Computed values

DFT (r2SCAN) gives Li4SrP2 [No. 166] an rms displacement of Li along c at 298 K of 0.139 angstrom, a root-mean-square displacement of lithium perpendicular to the c axis at 298 K of 0.121 angstrom, an rms displacement of Sr along c at 298 K of 0.092 angstrom, a root-mean-square displacement of strontium perpendicular to the c axis at 298 K of 0.101 angstrom, an rms displacement of P along c at 298 K of 0.098 angstrom and a root-mean-square displacement of phosphorus perpendicular to the c axis at 298 K of 0.086 angstrom.
DFT (r2SCAN) predicts that SrPdIn2 [No. 63] has a root mean square displacement (RMSD) of In along the crystallographic a axis at 298 K of 0.098 angstrom, a u_rms(In) along b at 298 K of 0.120 angstrom and an rms displacement of In along c at 298 K of 0.093 angstrom.
DFT (r2SCAN) predicts that langasite-type STGS has an rms displacement of Sr along c at 298 K of 0.084 angstrom, a root-mean-square displacement of strontium perpendicular to the c axis at 298 K of 0.088 angstrom, an rms displacement of Ga along c at 298 K of 0.070 angstrom, a root-mean-square displacement of gallium perpendicular to the c axis at 298 K of 0.075 angstrom, an rms displacement of Ta along c at 298 K of 0.062 angstrom and a root-mean-square displacement of tantalum perpendicular to the c axis at 298 K of 0.071 angstrom.
r²SCAN+rVV10 predicts that K3Tl5Br8 [R-3m] has an rms displacement of K along c at 298 K of 0.183 angstrom, a root-mean-square displacement of potassium perpendicular to the c axis at 298 K of 0.177 angstrom, an rms displacement of Tl along c at 298 K of 0.185 angstrom, a root-mean-square displacement of thallium perpendicular to the c axis at 298 K of 0.191 angstrom, an rms displacement of Br along c at 298 K of 0.187 angstrom and a root-mean-square displacement of bromine perpendicular to the c axis at 298 K of 0.188 angstrom.
r²SCAN+U gives Fe3F8·2H2O [No. 2] a root mean square displacement (RMSD) of Fe along the crystallographic a axis at 298 K of 0.086 angstrom, a u_rms(Fe) along b at 298 K of 0.086 angstrom, an rms displacement of Fe along c at 298 K of 0.089 angstrom, a root mean square displacement (RMSD) of O along the crystallographic a axis at 298 K of 0.132 angstrom, a u_rms(O) along b at 298 K of 0.132 angstrom and an rms displacement of O along c at 298 K of 0.137 angstrom.
DFT (r2SCAN) predicts that AgInSiS4 [No. 82] has an rms displacement of Ag along c at 298 K of 0.164 angstrom, a root-mean-square displacement of silver perpendicular to the c axis at 298 K of 0.165 angstrom, an rms displacement of In along c at 298 K of 0.125 angstrom, a root-mean-square displacement of indium perpendicular to the c axis at 298 K of 0.112 angstrom, an rms displacement of Si along c at 298 K of 0.104 angstrom and a root-mean-square displacement of silicon perpendicular to the c axis at 298 K of 0.108 angstrom.
r²SCAN+rVV10 gives Zn2TeSe [R3m] an rms displacement of Zn along c at 298 K of 0.117 angstrom, a root-mean-square displacement of zinc perpendicular to the c axis at 298 K of 0.120 angstrom, an rms displacement of Te along c at 298 K of 0.101 angstrom, a root-mean-square displacement of tellurium perpendicular to the c axis at 298 K of 0.104 angstrom, an rms displacement of Se along c at 298 K of 0.101 angstrom and a root-mean-square displacement of selenium perpendicular to the c axis at 298 K of 0.101 angstrom.
DFT (r2SCAN) gives potassium tetrafluoropalladate(II) [No. 12] a root mean square displacement (RMSD) of F along the crystallographic a axis at 298 K of 0.155 angstrom, a u_rms(F) along b at 298 K of 0.127 angstrom and an rms displacement of F along c at 298 K of 0.151 angstrom.
DFT (r2SCAN) predicts that GaSbO4 [Cmmm] has a root mean square displacement (RMSD) of Ga along the crystallographic a axis at 298 K of 0.061 angstrom, a u_rms(Ga) along b at 298 K of 0.065 angstrom, an rms displacement of Ga along c at 298 K of 0.053 angstrom, a root mean square displacement (RMSD) of Sb along the crystallographic a axis at 298 K of 0.048 angstrom, a u_rms(Sb) along b at 298 K of 0.059 angstrom and an rms displacement of Sb along c at 298 K of 0.043 angstrom.
DFT (r2SCAN) predicts that K2ZnO2 [No. 72] has a root mean square displacement (RMSD) of O along the crystallographic a axis at 298 K of 0.131 angstrom, a u_rms(O) along b at 298 K of 0.120 angstrom and an rms displacement of O along c at 298 K of 0.125 angstrom.
DFT (r2SCAN) gives Fe3Al2B2 [No. 65] a root mean square displacement (RMSD) of Fe along the crystallographic a axis at 298 K of 0.060 angstrom, a u_rms(Fe) along b at 298 K of 0.060 angstrom, an rms displacement of Fe along c at 298 K of 0.058 angstrom, a root mean square displacement (RMSD) of Al along the crystallographic a axis at 298 K of 0.069 angstrom, a u_rms(Al) along b at 298 K of 0.066 angstrom and an rms displacement of Al along c at 298 K of 0.068 angstrom.
DFT (r2SCAN) gives wurtz-stannite Cu2MnSiS4 a root mean square displacement (RMSD) of Cu along the crystallographic a axis at 298 K of 0.124 angstrom, a u_rms(Cu) along b at 298 K of 0.126 angstrom, an rms displacement of Cu along c at 298 K of 0.116 angstrom, a root mean square displacement (RMSD) of Mn along the crystallographic a axis at 298 K of 0.110 angstrom, a u_rms(Mn) along b at 298 K of 0.119 angstrom and an rms displacement of Mn along c at 298 K of 0.112 angstrom.
r²SCAN+rVV10 gives Hg2GeSe4 [I-4] an rms displacement of Hg along c at 298 K of 0.171 angstrom, a root-mean-square displacement of mercury perpendicular to the c axis at 298 K of 0.150 angstrom, an rms displacement of Ge along c at 298 K of 0.110 angstrom, a root-mean-square displacement of germanium perpendicular to the c axis at 298 K of 0.104 angstrom, an rms displacement of Se along c at 298 K of 0.121 angstrom and a root-mean-square displacement of selenium perpendicular to the c axis at 298 K of 0.116 angstrom.
DFT (r2SCAN) predicts that potassium hydrosulfide [No. 11] has a root mean square displacement (RMSD) of S along the crystallographic a axis at 298 K of 0.176 angstrom, a u_rms(S) along b at 298 K of 0.176 angstrom and an rms displacement of S along c at 298 K of 0.170 angstrom.
DFT (r2SCAN) predicts that Tl2BeF4 [Pnma] has a root mean square displacement (RMSD) of F along the crystallographic a axis at 298 K of 0.200 angstrom, a u_rms(F) along b at 298 K of 0.205 angstrom and an rms displacement of F along c at 298 K of 0.220 angstrom.
DFT (r2SCAN) predicts that CaMgZnF6 [No. 163] has an rms displacement of F along c at 298 K of 0.115 angstrom and a root-mean-square displacement of fluorine perpendicular to the c axis at 298 K of 0.106 angstrom.
r²SCAN+U gives Cs3Co2F9 [No. 15] a root mean square displacement (RMSD) of Cs along the crystallographic a axis at 298 K of 0.161 angstrom, a u_rms(Cs) along b at 298 K of 0.138 angstrom, an rms displacement of Cs along c at 298 K of 0.150 angstrom, a root mean square displacement (RMSD) of Co along the crystallographic a axis at 298 K of 0.127 angstrom, a u_rms(Co) along b at 298 K of 0.116 angstrom and an rms displacement of Co along c at 298 K of 0.125 angstrom.
r²SCAN+rVV10 gives Na3Tl3CaI8 [No. 166] an rms displacement of Na along c at 298 K of 0.201 angstrom, a root-mean-square displacement of sodium perpendicular to the c axis at 298 K of 0.181 angstrom, an rms displacement of Tl along c at 298 K of 0.168 angstrom, a root-mean-square displacement of thallium perpendicular to the c axis at 298 K of 0.199 angstrom, an rms displacement of Ca along c at 298 K of 0.163 angstrom and a root-mean-square displacement of calcium perpendicular to the c axis at 298 K of 0.160 angstrom.
r²SCAN+U gives alpha-manganese oxyhydroxide a root mean square displacement (RMSD) of H along the crystallographic a axis at 298 K of 0.149 angstrom, a u_rms(H) along b at 298 K of 0.139 angstrom and an rms displacement of H along c at 298 K of 0.108 angstrom.
DFT (r2SCAN) gives yttrium scandate [No. 62] a root mean square displacement (RMSD) of O along the crystallographic a axis at 298 K of 0.077 angstrom, a u_rms(O) along b at 298 K of 0.090 angstrom and an rms displacement of O along c at 298 K of 0.079 angstrom.
DFT (r2SCAN) gives SrAlSiH [No. 156] an rms displacement of H along c at 298 K of 0.139 angstrom and a root-mean-square displacement of hydrogen perpendicular to the c axis at 298 K of 0.155 angstrom.
DFT (r2SCAN) gives V2Cr2C3 [No. 12] a root mean square displacement (RMSD) of V along the crystallographic a axis at 298 K of 0.052 angstrom, a u_rms(V) along b at 298 K of 0.053 angstrom, an rms displacement of V along c at 298 K of 0.057 angstrom, a root mean square displacement (RMSD) of Cr along the crystallographic a axis at 298 K of 0.066 angstrom, a u_rms(Cr) along b at 298 K of 0.056 angstrom and an rms displacement of Cr along c at 298 K of 0.056 angstrom.
DFT (r2SCAN) gives alpha-zinc pyrovanadate a root mean square displacement (RMSD) of O along the crystallographic a axis at 298 K of 0.130 angstrom, a u_rms(O) along b at 298 K of 0.118 angstrom and an rms displacement of O along c at 298 K of 0.113 angstrom.
DFT (r2SCAN) predicts that changoite (Na2Zn(SO4)2·4H2O) has a root mean square displacement (RMSD) of Na along the crystallographic a axis at 298 K of 0.135 angstrom, a u_rms(Na) along b at 298 K of 0.129 angstrom, an rms displacement of Na along c at 298 K of 0.121 angstrom, a root mean square displacement (RMSD) of Zn along the crystallographic a axis at 298 K of 0.113 angstrom, a u_rms(Zn) along b at 298 K of 0.104 angstrom and an rms displacement of Zn along c at 298 K of 0.101 angstrom.
DFT (r2SCAN) predicts that Lu2GeO5 [P21/c] has a root mean square displacement (RMSD) of Lu along the crystallographic a axis at 298 K of 0.067 angstrom, a u_rms(Lu) along b at 298 K of 0.062 angstrom, an rms displacement of Lu along c at 298 K of 0.069 angstrom, a root mean square displacement (RMSD) of Ge along the crystallographic a axis at 298 K of 0.064 angstrom, a u_rms(Ge) along b at 298 K of 0.055 angstrom and an rms displacement of Ge along c at 298 K of 0.068 angstrom.
r²SCAN+rVV10 predicts that Sr4PbI4 [No. 12] has a root mean square displacement (RMSD) of I along the crystallographic a axis at 298 K of 0.157 angstrom, a u_rms(I) along b at 298 K of 0.155 angstrom and an rms displacement of I along c at 298 K of 0.155 angstrom.
r²SCAN+rVV10 gives CsHoZnTe3 [No. 63] a root mean square displacement (RMSD) of Cs along the crystallographic a axis at 298 K of 0.144 angstrom, a u_rms(Cs) along b at 298 K of 0.141 angstrom, an rms displacement of Cs along c at 298 K of 0.183 angstrom, a root mean square displacement (RMSD) of Ho along the crystallographic a axis at 298 K of 0.102 angstrom, a u_rms(Ho) along b at 298 K of 0.132 angstrom and an rms displacement of Ho along c at 298 K of 0.104 angstrom.
DFT (r2SCAN) gives La2MgZrO6 [P21/c] a root mean square displacement (RMSD) of La along the crystallographic a axis at 298 K of 0.074 angstrom, a u_rms(La) along b at 298 K of 0.075 angstrom, an rms displacement of La along c at 298 K of 0.073 angstrom, a root mean square displacement (RMSD) of Mg along the crystallographic a axis at 298 K of 0.070 angstrom, a u_rms(Mg) along b at 298 K of 0.070 angstrom and an rms displacement of Mg along c at 298 K of 0.069 angstrom.
DFT (r2SCAN) gives La3CuSiS7 [P63] an rms displacement of S along c at 298 K of 0.094 angstrom and a root-mean-square displacement of sulfur perpendicular to the c axis at 298 K of 0.090 angstrom.
r²SCAN+U gives Sr2VO4 [No. 14] a root mean square displacement (RMSD) of O along the crystallographic a axis at 298 K of 0.102 angstrom, a u_rms(O) along b at 298 K of 0.104 angstrom and an rms displacement of O along c at 298 K of 0.110 angstrom.
DFT (r2SCAN) gives HfNiSi [No. 62] a root mean square displacement (RMSD) of Si along the crystallographic a axis at 298 K of 0.062 angstrom, a u_rms(Si) along b at 298 K of 0.059 angstrom and an rms displacement of Si along c at 298 K of 0.069 angstrom.
r²SCAN+rVV10 gives ordered AgInTe0.5Se1.5 [No. 5] a root mean square displacement (RMSD) of Ag along the crystallographic a axis at 298 K of 0.200 angstrom, a u_rms(Ag) along b at 298 K of 0.215 angstrom, an rms displacement of Ag along c at 298 K of 0.202 angstrom, a root mean square displacement (RMSD) of In along the crystallographic a axis at 298 K of 0.135 angstrom, a u_rms(In) along b at 298 K of 0.140 angstrom and an rms displacement of In along c at 298 K of 0.141 angstrom.